DFT results

Crystal; Space group; Method; Result
VK₃S₄; Cmc2₁; DFT-PBE; "cell volume V 933.8 Å³; number of formula units Z 4; volume per atom 29.18 Å³"
Al3B3N3P2As; P1; DFT-r2SCAN; "unit cell volume 285.6 Å³; number of formula units Z 2"